Ga₂AlInSe₆ [Cm] / HSE06+D3 / energy of mixing from GaAlSe3 and GaInSe3 in the Cmc21 structure 5.546 meV/atom